Simulation summary

Compound  Space group  Theory  E_f [eV/atom]
LiAgSe  Pmn21  r2SCAN  -0.8